Simulation summary

UVO5 (Pbcm) was studied in r2SCAN+U, where its net magnetization equals 0.00 μ_B/atom.

Within r2SCAN+rVV10, PdSb7Te16F48 (P1) (remark: the magnetic order is undecided) is found to have a net magnetization of 0.01 μ_B/atom.

Within r2SCAN+rVV10, Na4Y3NpTe8 (R-3m) is found to have a net magnetization of 0.00 μ_B/atom.

Within DFT (r2SCAN), Cu64O (Amm2) is found to have a net magnetization of 0.00 μ_B/atom.